Simulation summary

r2SCAN run on AlAuV2 [I4/mmm] finished: interband part of Im ε(ω) at a photon energy of 0.5 eV = 28, interband part of Im ε(ω) at a photon energy of 0.75 eV = 22, interband part of Im ε(ω) at a photon energy of 1 eV = 19, interband part of Im ε(ω) at a photon energy of 1.25 eV = 20, interband part of Im ε(ω) at a photon energy of 1.5 eV = 16, interband part of Im ε(ω) at a photon energy of 2 eV = 19
r2SCAN run on Ca2CuGa3Pd4 [P-4m2] finished: N(EF) = 0.36 per eV per atom
MACE-MPA-0 (machine-learned potential) run on Hf4RhZn [P4/mmm] finished: lowest zone-center optical phonon frequency (negative if imaginary) = 58.12 cm-1
r2SCAN run on MnMoNb4 [P4/mmm], (116) surface, ISPIN = 1 finished: E_vac − EF = 3.7 eV
r²SCAN+rVV10 run on C19H15N3O2 [P-1] finished: average C Bader charge = 0.28 e, average H Bader charge = 0.06 e, average O Bader charge = -1.16 e, average N Bader charge = -1.27 e
PBEsol run on CNZr4 [Cmmm] finished: average volume per atom = 16 Å3/atom
BEEF-vdW run on AuBr3Cs4 [Cmmm] (remark: doubtful) finished: directionally averaged hole effective mass (harmonic mean) = 2.968 m₀
HSE12 run on BiNa2O4Y [P2/m] finished: calculated minimum direct band gap = 3.721 eV, directionally averaged hole effective mass (harmonic mean) = 0.969 m₀, GH = 48.26 GPa, isotropic Young's modulus in the Voigt–Reuss–Hill (VRH) scheme = 121.8 GPa, Poisson's ratio (Hill) = 0.261, longitudinal sound speed in the polycrystalline material = 5.032 km s⁻¹
r²SCAN with spin–orbit coupling run on C14H26CdN2O12 [P-1], electrons (remark: The electrons are so heavy that they may hop rather than move in bands, which the calculation assumes) finished: absolute Seebeck coefficient S(T = 300 K) at doping level N = 1e+18 cm⁻³ = -699 μV/K, absolute Seebeck coefficient S(T = 300 K) at doping level N = 1e+19 cm⁻³ = -500 μV/K, absolute Seebeck coefficient S(T = 300 K) at doping level N = 1e+20 cm⁻³ = -301 μV/K, absolute Seebeck coefficient S(T = 300 K) at doping level N = 1e+21 cm⁻³ = -95 μV/K
r2SCAN run on CEr2Mn2Si2 [C2/m] finished: bulk modulus K = 105 GPa
r2SCAN run on spinel ZnIn2O4 [Fd-3m], (100) surface, ending in half a plane of Zn over In2O4 finished: calculated surface electronic gap = 1.64 eV
r2SCAN run on Cu3Ag2Au3 [Immm] finished: R at λ = 450 nm = 54 %, R at λ = 550 nm = 68 %, R at λ = 633 nm = 78 %, R at λ = 650 nm = 80 %